Simulation summary

α-aluminium oxide, vacancy-silicon pair (V_Al–Si_Al)
functional: HSE06 hybrid DFT
remark: Si_Al–v_Al(-4) may not be converged; Si_Al–v_Al can rearrange into a lower defect
total magnetization for charge state q = -4: 0 Bohr magnetons

3C-carborundum in F-43m, silicon monovacancy (V_Si)
functional: HSE06 hybrid DFT
remark: v_Si can rearrange into a lower defect; another spin is within 0.1 eV
total magnetization for charge state q = 0: 0 Bohr magnetons

monoclinic HfO2 in P21/c, Lu on Hf's site next to Sn on Hf's site
functional: HSE06 hybrid DFT
total magnetization for charge state q = +1: 2 Bohr magnetons
total magnetization for charge state q = 0: 1 Bohr magnetons
total magnetization for charge state q = -1: 0 Bohr magnetons
total magnetization for charge state q = -3: 0 Bohr magnetons

monoclinic zirconium oxide, fluorine-titanium pair (F_i–Ti_Zr)
functional: HSE06 hybrid DFT
remark: Ti_Zr–F_i can rearrange into a lower defect
total magnetization for charge state q = -1: 0 Bohr magnetons
total magnetization for charge state q = -2: 1 Bohr magnetons